DFT results

r2SCAN+rVV10 predicts that Ba₂InGa₂As₄ (C2/m, no. 12) has an electrons per atom (filled shells, Ba 5p) of 6.0, a band centre from the Fermi level (filled shells, Ba 5p) of -14.40 eV, an electrons per atom (filled shells, In 5s) of 1.2, a band centre from the Fermi level (filled shells, In 5s) of -5.31 eV, an electrons per atom (filled shells, In 5p) of 1.6 and an electrons per atom (filled shells, Ga 4s) of 1.1.
r2SCAN predicts that Fe₇ZnAl₄ (P3̄m1, no. 164) has an electrons per atom (filled shells, Fe 3d) of 6.8, a band centre from the Fermi level (filled shells, Fe 3d) of -2.63 eV, an electrons per atom (filled shells, Zn 3d) of 9.9, a band centre from the Fermi level (filled shells, Zn 3d) of -7.76 eV, an electrons per atom (filled shells, Al 3p) of 2.7 and a band centre from the Fermi level (filled shells, Al 3p) of -3.97 eV.
r2SCAN gives CdPtF₆ (R3̄, no. 148) an electrons per atom (filled shells, Cd 4d) of 9.9, a band centre from the valence band top (filled shells, Cd 4d) of -6.01 eV, an electrons per atom (filled shells, Pt 5d) of 7.3, a band centre from the valence band top (filled shells, Pt 5d) of -3.09 eV, an electrons per atom (filled shells, F 2p) of 5.6 and a band centre from the valence band top (filled shells, F 2p) of -3.49 eV.
r2SCAN gives BiSc₆S₄ (Cmcm, no. 63) an electrons per atom (filled shells, Bi 6s) of 1.6, a band centre from the Fermi level (filled shells, Bi 6s) of -11.76 eV, an electrons per atom (filled shells, Bi 6p) of 4.0, a band centre from the Fermi level (filled shells, Bi 6p) of -3.28 eV, an electrons per atom (filled shells, Sc 3d) of 2.0 and a band centre from the Fermi level (filled shells, Sc 3d) of -2.85 eV.
r2SCAN+rVV10 predicts that LiTlNpSe₃ (Cmcm, no. 63) has an electrons per atom (filled shells, Se 4p) of 4.5 and a band centre from the valence band top (filled shells, Se 4p) of -1.83 eV.
r2SCAN predicts that La₂Ru₃IrGe₄ (P4̄m2, no. 115) has an electrons per atom (filled shells, La 5d) of 2.0, a band centre from the Fermi level (filled shells, La 5d) of -2.80 eV, an electrons per atom (filled shells, La 4f) of 0.2, a band centre from the Fermi level (filled shells, La 4f) of -1.96 eV, an electrons per atom (filled shells, Ru 4d) of 7.5 and a band centre from the Fermi level (filled shells, Ru 4d) of -2.29 eV.
r2SCAN gives ZrFeCoGe₂ (I4̄m2, no. 119) an electrons per atom (filled shells, Ge 4s) of 1.3, a band centre from the Fermi level (filled shells, Ge 4s) of -10.04 eV, an electrons per atom (filled shells, Ge 4p) of 3.2 and a band centre from the Fermi level (filled shells, Ge 4p) of -4.17 eV.
r2SCAN predicts that Zn4B6O12Se (I-43m) has an electrons per atom (filled shells, Se 4p) of 5.2 and a band centre from the valence band top (filled shells, Se 4p) of -1.39 eV.
r2SCAN gives CsK₅F₆ (C2/m, no. 12) an electrons per atom (filled shells, Cs 5p) of 5.9, a band centre from the valence band top (filled shells, Cs 5p) of -5.01 eV, an electrons per atom (filled shells, K 3p) of 6.0, a band centre from the valence band top (filled shells, K 3p) of -9.97 eV, an electrons per atom (filled shells, F 2p) of 5.8 and a band centre from the valence band top (filled shells, F 2p) of -0.42 eV.
r2SCAN predicts that PdAuGa₄ (P4/mmm, no. 123) has an electrons per atom (filled shells, Pd 4d) of 9.2, a band centre from the Fermi level (filled shells, Pd 4d) of -4.00 eV, an electrons per atom (filled shells, Au 5d) of 9.5, a band centre from the Fermi level (filled shells, Au 5d) of -5.68 eV, an electrons per atom (filled shells, Ga 4s) of 1.2 and a band centre from the Fermi level (filled shells, Ga 4s) of -6.43 eV.
r2SCAN+rVV10 gives Ba2SnBiSb (Pmmn) an electrons per atom (filled shells, Ba 5p) of 6.0, a band centre from the Fermi level (filled shells, Ba 5p) of -13.88 eV, an electrons per atom (filled shells, Sn 5s) of 1.6, a band centre from the Fermi level (filled shells, Sn 5s) of -7.07 eV, an electrons per atom (filled shells, Sn 5p) of 3.3 and a band centre from the Fermi level (filled shells, Sn 5p) of -1.94 eV.
r2SCAN gives DyPdPb (P6̄2m, no. 189) an electrons per atom (filled shells, Dy 5d) of 2.0, a band centre from the Fermi level (filled shells, Dy 5d) of -2.48 eV, an electrons per atom (filled shells, Pd 4d) of 9.3, a band centre from the Fermi level (filled shells, Pd 4d) of -3.49 eV, an electrons per atom (filled shells, Pb 6s) of 1.5 and a band centre from the Fermi level (filled shells, Pb 6s) of -9.23 eV.
r2SCAN gives La7Te (Cmcm) an electrons per atom (filled shells, Te 5p) of 4.2 and a band centre from the Fermi level (filled shells, Te 5p) of -4.01 eV.
r2SCAN gives NbMn4In (F-43m) an electrons per atom (filled shells, Nb 4d) of 4.5, a band centre from the Fermi level (filled shells, Nb 4d) of -2.21 eV, an electrons per atom (filled shells, Mn 3d) of 5.8, a band centre from the Fermi level (filled shells, Mn 3d) of -2.49 eV, an electrons per atom (filled shells, In 5s) of 1.2 and a band centre from the Fermi level (filled shells, In 5s) of -6.98 eV.
r2SCAN predicts that ordered Sr₂Mg₀.₅Zn₀.₅ (P4/mmm, no. 123) has an electrons per atom (filled shells, Zn 3d) of 10 and a band centre from the Fermi level (filled shells, Zn 3d) of -7.10 eV.
r2SCAN gives caesium tetrafluoroberyllate (Pnma, no. 62) an electrons per atom (filled shells, Cs 5p) of 5.9, a band centre from the valence band top (filled shells, Cs 5p) of -4.47 eV, an electrons per atom (filled shells, F 2p) of 5.7 and a band centre from the valence band top (filled shells, F 2p) of -1.01 eV.
r2SCAN predicts that DyCuOSe (P4/nmm) has an electrons per atom (filled shells, Dy 5d) of 1.3, a band centre from the valence band top (filled shells, Dy 5d) of -4.51 eV, an electrons per atom (filled shells, Cu 3d) of 9.8, a band centre from the valence band top (filled shells, Cu 3d) of -2.11 eV, an electrons per atom (filled shells, O 2p) of 4.9 and a band centre from the valence band top (filled shells, O 2p) of -4.16 eV.
r2SCAN+U+rVV10 gives Ni(NH₃)₂C₂O₄ (C2/c, no. 15) an electrons per atom (filled shells, Ni 3d) of 8.2, a band centre from the valence band top (filled shells, Ni 3d) of -2.31 eV, an electrons per atom (filled shells, C 2p) of 1.9, a band centre from the valence band top (filled shells, C 2p) of -7.01 eV, an electrons per atom (filled shells, O 2p) of 4.7 and a band centre from the valence band top (filled shells, O 2p) of -4.03 eV.
r2SCAN gives CuAu₂Sn₄ (C2/m, no. 12) an electrons per atom (filled shells, Cu 3d) of 9.7, a band centre from the Fermi level (filled shells, Cu 3d) of -3.25 eV, an electrons per atom (filled shells, Au 5d) of 9.6, a band centre from the Fermi level (filled shells, Au 5d) of -5.43 eV, an electrons per atom (filled shells, Sn 5s) of 1.7 and a band centre from the Fermi level (filled shells, Sn 5s) of -7.11 eV.
r2SCAN gives YHf₂Ga₉ (P4/mmm, no. 123) an electrons per atom (filled shells, Ga 4p) of 2.0 and a band centre from the Fermi level (filled shells, Ga 4p) of -4.07 eV.
r2SCAN+rVV10 gives C38H22Br2N2O6Zn (P-1) an electrons per atom (filled shells, C 2p) of 2.7, a band centre from the valence band top (filled shells, C 2p) of -5.16 eV, an electrons per atom (filled shells, O 2p) of 4.7, a band centre from the valence band top (filled shells, O 2p) of -3.66 eV, an electrons per atom (filled shells, Br 4p) of 5.0 and a band centre from the valence band top (filled shells, Br 4p) of -2.67 eV.
r2SCAN gives LuCuSi (P6₃/mmc, no. 194) an electrons per atom (filled shells, Lu 5d) of 2.3, a band centre from the Fermi level (filled shells, Lu 5d) of -3.15 eV, an electrons per atom (filled shells, Lu 4f) of 14, a band centre from the Fermi level (filled shells, Lu 4f) of -5.02 eV, an electrons per atom (filled shells, Cu 3d) of 9.7 and a band centre from the Fermi level (filled shells, Cu 3d) of -3.79 eV.
r2SCAN predicts that Sc₄NiGa (C2/c, no. 15) has an electrons per atom (filled shells, Sc 3d) of 1.8, a band centre from the Fermi level (filled shells, Sc 3d) of -1.37 eV, an electrons per atom (filled shells, Ni 3d) of 8.8, a band centre from the Fermi level (filled shells, Ni 3d) of -2.48 eV, an electrons per atom (filled shells, Ga 4s) of 1.3 and a band centre from the Fermi level (filled shells, Ga 4s) of -6.36 eV.
r2SCAN gives Hf4CP2N (P-3m1) an electrons per atom (filled shells, Hf 5d) of 2.8, a band centre from the Fermi level (filled shells, Hf 5d) of -3.51 eV, an electrons per atom (filled shells, C 2p) of 3.4, a band centre from the Fermi level (filled shells, C 2p) of -3.37 eV, an electrons per atom (filled shells, P 3p) of 3.8 and a band centre from the Fermi level (filled shells, P 3p) of -3.48 eV.